1. Ra3SrSi2O8 (space group P-3m1): r²SCAN (remark: the crystal is unstable) energy to release solid SiO₂ 1.58 eV per formula unit of SiO₂